film of InSiTe3(0001) (P-31m) on TiS2(0001) (P-3m1) | r²SCAN+rVV10 | work of separation: 0.299 J/m² | shortest distance across: 3.49 Å | interface dipole: -0.959 eV
PdPt2B2 [Cc] | r²SCAN | colour CIELAB (L*): 76 | colour CIELAB (a*): -2 | colour CIELAB (b*): 2 | colour CIELAB (C*): 3
Ba2SiO4 (barium orthosilicate) [P2_1/m] | r²SCAN | rms displacement at 298 K (Ba, a): 0.099 Å | rms displacement at 298 K (Ba, b): 0.110 Å | rms displacement at 298 K (Ba, c): 0.098 Å | rms displacement at 298 K (Si, a): 0.088 Å | rms displacement at 298 K (Si, b): 0.090 Å | rms displacement at 298 K (Si, c): 0.094 Å
In3B2PAs4 [Imm2] | mBEEF (remark: doubtful: it includes the strain energy of another functional's geometry) | energy of formation: 0.08 eV/atom